DFT results

crystal & symmetry & theory & result \\
\hline
rhombohedral Ag1 Lu1 Te2 & R-3m & HSE06 & calculated band gap 1.47 eV \\
trigonal Cd1 Li1 Na1 Se2 & P3m1 & r2SCAN & volume 23.2 Å³/atom \\